First-principles data

Ba2CN2Br2 [C2/m] was studied in r2SCAN meta-GGA, where its volume of the unit cell equals 375.0 Å³, its number of atoms in the cell equals 14 and its volume per atom equals 26.78 Å³.
Within CHGNet 0.3.0 (machine-learned potential), Tl2BiSbSe4 [C2/m] is found to have a unit cell volume (Z = 2) of 484.8 Å³.
Within MACE-MPA-0 (machine-learned potential), CrNbC2 [P-6m2] is found to have a unit-cell volume (Z = 1) of 39.90 Å³.
PtSnSeS2 [C2/m] was studied in rev-vdW-DF2, where its unit cell volume (Z = 4) equals 500.3 Å³.